{"formula": "In2Pb3Cl8", "sg": "C2/m, #12", "xc": "r2SCAN+rVV10", "effective mass of electrons at an angle of 24° to [101] [m_e]": 0.53, "effective mass of electrons at an angle of 12° to [10−1] [m_e]": 0.55, "conduction-band effective mass along b [m_e]": 0.61}
{"formula": "Al2Sr3O5Cl2", "sg": "P2_12_12_1, #19", "xc": "r²SCAN", "electron effective mass along the a axis [m_e]": 0.41, "c-axis electron effective mass [m_e]": 0.42, "conduction-band effective mass along b [m_e]": 0.42}